DFT results

Zr2NbRu (space group P4/mmm) by r2SCAN -> interband ε2 at 3 eV 19, interband ε2 at 5 eV 13
Sr3Mg2Zn7 (space group R-3m) by r2SCAN -> interband ε2 at 3 eV 6.2, interband ε2 at 5 eV 3.8
Sr2Pt3InGe4 (space group P-4m2) by r2SCAN -> interband ε2 at 0.5 eV 56, interband ε2 at 0.75 eV 36, interband ε2 at 1 eV 24, interband ε2 at 1.25 eV 16, interband ε2 at 1.5 eV 17, interband ε2 at 2 eV 11
La3Ag2Al4 (space group C2/m) by r2SCAN -> interband ε2 at 0.5 eV 29, interband ε2 at 0.75 eV 34, interband ε2 at 1 eV 38, interband ε2 at 1.25 eV 34, interband ε2 at 1.5 eV 27, interband ε2 at 2 eV 22
Sc2Ru12P7 (space group P-6) by r2SCAN -> interband ε2 at 3 eV 18, interband ε2 at 5 eV 12
In3Ga3Sn8 (space group Immm) by r2SCAN -> interband ε2 at 0.5 eV 200, interband ε2 at 0.75 eV 129, interband ε2 at 1 eV 89, interband ε2 at 1.25 eV 63, interband ε2 at 1.5 eV 45, interband ε2 at 2 eV 25
Nb4GaC3 (space group P63/mmc) by r2SCAN -> interband ε2 at 3 eV 17, interband ε2 at 5 eV 11
LaCoPdAs2 (space group P4/nmm) by r2SCAN -> interband ε2 at 3 eV 12, interband ε2 at 5 eV 9.3
La5Pd5Zn2 (space group C2/m) by r2SCAN -> interband ε2 at 3 eV 11, interband ε2 at 5 eV 6.3
MgOs3B4 (space group Cmcm) by r2SCAN -> interband ε2 at 3 eV 15, interband ε2 at 5 eV 13
ZrGa3 (space group Pm-3m) by r2SCAN -> interband ε2 at 3 eV 17, interband ε2 at 5 eV 12
Li2YScAg2In2 (space group P-4m2) by r2SCAN -> interband ε2 at 0.5 eV 1.4, interband ε2 at 0.75 eV 21, interband ε2 at 1 eV 25, interband ε2 at 1.25 eV 23, interband ε2 at 1.5 eV 22, interband ε2 at 2 eV 18
YRh (space group Cmcm) by r2SCAN -> interband ε2 at 0.5 eV 51, interband ε2 at 0.75 eV 48, interband ε2 at 1 eV 45, interband ε2 at 1.25 eV 37, interband ε2 at 1.5 eV 32, interband ε2 at 2 eV 25
Pd6AuAs (space group C2/m) by r2SCAN -> interband ε2 at 3 eV 11, interband ε2 at 5 eV 6.1
NbRuAu (space group Cmcm) by r2SCAN -> interband ε2 at 0.5 eV 55, interband ε2 at 0.75 eV 38, interband ε2 at 1 eV 29, interband ε2 at 1.25 eV 36, interband ε2 at 1.5 eV 40, interband ε2 at 2 eV 39
UFe8Al4 (space group I4/mmm) by r2SCAN -> interband ε2 at 0.5 eV 89, interband ε2 at 0.75 eV 70, interband ε2 at 1 eV 52, interband ε2 at 1.25 eV 39, interband ε2 at 1.5 eV 36, interband ε2 at 2 eV 21
Sr2CuAu3Sn4 (space group P-4m2) by r2SCAN -> interband ε2 at 3 eV 14, interband ε2 at 5 eV 5.5
Ca2PdP2 (space group C2/m) by r2SCAN -> interband ε2 at 0.5 eV 2.4, interband ε2 at 0.75 eV 1.6, interband ε2 at 1 eV 4.9, interband ε2 at 1.25 eV 7.9, interband ε2 at 1.5 eV 8.5, interband ε2 at 2 eV 8.6
Sc6InGa2 (space group Immm) by r2SCAN -> interband ε2 at 3 eV 8.8, interband ε2 at 5 eV 8.0
YAl2Sn2 (space group Cmcm) by r2SCAN -> interband ε2 at 0.5 eV 146, interband ε2 at 0.75 eV 112, interband ε2 at 1 eV 75, interband ε2 at 1.25 eV 54, interband ε2 at 1.5 eV 43, interband ε2 at 2 eV 27
ScHf5C6 (space group C2/m) by r2SCAN -> interband ε2 at 3 eV 8.1, interband ε2 at 5 eV 7.1
Ba2Pd2Ga (space group C2/c) by r2SCAN -> interband ε2 at 0.5 eV 49, interband ε2 at 0.75 eV 46, interband ε2 at 1 eV 35, interband ε2 at 1.25 eV 26, interband ε2 at 1.5 eV 19, interband ε2 at 2 eV 15
ZrTiTe (space group Pnma) by r2SCAN -> interband ε2 at 0.5 eV 79, interband ε2 at 0.75 eV 54, interband ε2 at 1 eV 39, interband ε2 at 1.25 eV 32, interband ε2 at 1.5 eV 26, interband ε2 at 2 eV 21
LaY2Pd4Ga2 (space group C2/m) by r2SCAN -> interband ε2 at 0.5 eV 84, interband ε2 at 0.75 eV 52, interband ε2 at 1 eV 33, interband ε2 at 1.25 eV 28, interband ε2 at 1.5 eV 19, interband ε2 at 2 eV 11